DFT results

Calculations on an Y2BiO2(001) [I4/mmm]/ZnO(11-20) [P63mc] stack with r²SCAN+rVV10 yield a shortest distance across of 2.26 Å and an interface dipole of -0.494 eV.

With r2SCAN meta-GGA, we obtain for Pd8Al2Sb [C2/m, no. 12] a bulk modulus of 144 GPa.